Computed values

Within PBE, Nb5Mn4P4 [I4/m, #87] is found to have a unit cell volume of 353.1 Å³, a number of formula units Z of 2 and a volume per atom of 13.58 Å³.
Within HSE06, ferroelectric LiNbO3 [R3c] is found to have a unit cell volume (hexagonal axes) of 315.9 Å³, a number of atoms in the cell of 30 and a volume per atom of 10.53 Å³.
CaY2ZrO6 [R3, #146] was studied in PBEsol, where its unit cell volume (hexagonal axes, 30 atoms) equals 413.1 Å³.
CdZn4S4Te [R3m] was studied in PBE, where its unit cell volume (hexagonal axes) equals 693.3 Å³ and its number of atoms in the cell equals 30.
Within PBE+rVV10L, WMoSe2Te2 [P-6m2, #187] is found to have a unit cell volume of 138.3 Å³ and a number of atoms in the cell of 6.
Within optB88-vdW, W [Fm-3m, #225] is found to have a unit cell volume (4 atoms) of 65.57 Å³.
Within r2SCAN, MgCdZn2O4 [Pm, #6] is found to have a unit cell volume (8 atoms) of 103.2 Å³.
Within SevenNet-0 (machine-learned potential), CaIn2PbBr6 [R3, #146] is found to have a unit cell volume (hexagonal axes, Z = 3) of 1129 Å³ and a volume per atom of 37.63 Å³.
Within r2SCAN+rVV10, YC [Cc] is found to have a unit cell volume (Z = 80) of 2738 Å³ and a volume per atom of 17.11 Å³.
ReCoSi [Ama2, #40] was studied in r2SCAN, where its unit cell volume (Z = 8) equals 279.4 Å³.
BaSrMg [Imma] was studied in PBEsol, where its unit cell volume (12 atoms) equals 531.4 Å³.
orthorhombic RuB2 was studied in PET-OMAD-S (machine-learned potential), where its unit cell volume (Z = 2) equals 53.01 Å³.
VCoPt6 [P4/mmm] was studied in r2SCAN, where its unit cell volume equals 116.7 Å³ and its number of atoms in the cell equals 8.
Within r2SCAN, ordered CoSi0.25Ge0.75 [R3, #146] is found to have a unit cell volume (hexagonal axes, 24 atoms) of 279.1 Å³.
TlNi2S2 [I4/mmm, #139] was studied in r2SCAN, where its unit cell volume equals 183.4 Å³ and its number of formula units Z equals 2.
Rb2PdAuF6 [Fm-3m, #225] was studied in r2SCAN+rVV10, where its unit cell volume (Z = 4) equals 653.5 Å³.